{"formula": "Ce2CoTiS5", "sg": "Cmc2_1", "xc": "r²SCAN", "electron m* (∥ a) [mₑ]": 2.2, "me* along c [mₑ]": 4.9, "electron effective mass along the b axis [mₑ]": 14}
{"formula": "UO2(O2)·4H2O", "sg": "C2/c", "xc": "r2SCAN+rVV10", "me* along c [mₑ]": 5.1}
{"formula": "Fr2SnAt2Cl2", "sg": "I4/mmm", "xc": "r2SCAN+rVV10", "electron eff. mass (ab plane) [mₑ]": 0.26, "me* along c [mₑ]": 2.9}
{"formula": "LiPbRhF6", "sg": "P-31c", "xc": "r²SCAN", "electron eff. mass (ab plane) [mₑ]": 4.4, "me* along c [mₑ]": 2.5}
{"formula": "SrMoO4", "sg": "P2_1/c", "xc": "r²SCAN", "electron effective mass in a direction tilted 7 degrees from the perpendicular to the ab plane [mₑ]": 4.0, "electron effective mass along a direction 7° from [100] [mₑ]": 8.1, "electron effective mass along the b axis [mₑ]": 11}
{"formula": "Cs2NbAtBr5", "sg": "Fmm2", "xc": "r2SCAN+rVV10", "me* along c [mₑ]": 0.90, "electron m* (∥ a) [mₑ]": 1.2}
{"formula": "SrFeF4", "sg": "C2/c", "xc": "r2SCAN+U", "effective mass mn* for electrons 14° away from the c axis [mₑ]": 1.3, "me* at 14° from the (100) plane normal [mₑ]": 1.6, "electron effective mass along the b axis [mₑ]": 1.8}
{"formula": "Rb2ZnO2", "sg": "Ibam", "xc": "r²SCAN", "me* along c [mₑ]": 0.33, "electron m* (∥ a) [mₑ]": 0.34, "electron effective mass along the b axis [mₑ]": 0.39}
{"formula": "RbNa2Np2O7", "sg": "I4/mmm", "xc": "r²SCAN", "electron eff. mass (ab plane) [mₑ]": 1.9}
{"formula": "Ba3CaP2Br2", "sg": "Cm", "xc": "r2SCAN+rVV10", "electron effective mass along the b axis [mₑ]": 0.47, "effective mass mn* for electrons 3° away from [10−1] [mₑ]": 0.48, "electron effective mass in a direction tilted 28 degrees from the perpendicular to the ab plane [mₑ]": 0.55}
{"formula": "Rb2K2HgP2", "sg": "R-3m", "xc": "r2SCAN+rVV10", "electron eff. mass (ab plane) [mₑ]": 0.35, "me* along c [mₑ]": 0.28}
{"formula": "Bi2GeTe4", "sg": "R-3m", "xc": "r2SCAN+rVV10", "electron eff. mass (ab plane) [mₑ]": 0.13, "me* along c [mₑ]": 0.48}
{"formula": "Sr6Fe(CN2)2N3", "sg": "P2_12_12", "xc": "r²SCAN", "electron m* (∥ a) [mₑ]": 1.1, "me* along c [mₑ]": 1.2, "electron effective mass along the b axis [mₑ]": 3.2}
{"formula": "Sr3MgGe2", "sg": "Ibam", "xc": "r²SCAN", "me* along c [mₑ]": 0.29, "electron m* (∥ a) [mₑ]": 0.41, "electron effective mass along the b axis [mₑ]": 0.52}
{"formula": "Cs3LaBi2S6", "sg": "C2/m", "xc": "r2SCAN+rVV10", "electron effective mass along a direction 7° from [100] [mₑ]": 0.53, "electron effective mass along the b axis [mₑ]": 0.64, "electron effective mass in a direction tilted 7 degrees from the perpendicular to the ab plane [mₑ]": 3.8}
{"formula": "CsIn2Cl3", "sg": "Pmc2_1", "xc": "r2SCAN+rVV10", "me* along c [mₑ]": 0.68, "electron m* (∥ a) [mₑ]": 0.71, "electron effective mass along the b axis [mₑ]": 2.1}